Calculations on sulvanite-type Cu3VTe4 (space group P-43m) with r2SCAN+rVV10 (remark: without LO-TO splitting) yield a highest zone-center phonon frequency of 294 cm-1.
Calculations on Hf2Ni2InBi (space group I-42d) (at 600 K) with DFT-r2SCAN yield a cubic forces at classical thermal displacements percent of harmonic of 18, a four phonon percent of heat carrying phonons scattering of 7 and a tunnelling percent of conductivity of 5.